First-principles data

Formula; Space group; Functional; Result
Pd3Au3In; R-3m, No. 166; r²SCAN; "convex hull distance ΔE_hull 95 meV/atom; E_coh 3.79 eV atom⁻¹; DOS(EF) 0.27 per eV per atom; bare electronic specific heat coefficient γ 4.48 mJ/(mol K²); ρ_calc 13.37 g/cc; DFT+SOC formation energy -0.221 eV atom⁻¹"
La2OsRu2Ni; C2/m, No. 12; PBEsol+DMFT; electronic specific-heat coefficient γ 11.664 mJ/(mol K²)